Formula	Space group	Functional	Result
Zn2LaCaAs2	P-3m1, No. 164	PBEsol	unit cell volume (Z = 1) 129.8 Å³
MoTiSnSe6	P3m1, No. 156	r2SCAN+rVV10	conventional cell volume (Z = 1) 206.2 Å³
RuSrBa2Se6	R-3, No. 148	MACE-MPA-0 (machine-learned potential)	volume of the conventional unit cell (hexagonal axes) 896.6 Å³; number of atoms in the cell 30
Al3Au2CuTi2Hf	Amm2, No. 38	SevenNet-0 (machine-learned potential)	conventional cell volume (Z = 2) 300.8 Å³; volume per atom 16.71 Å³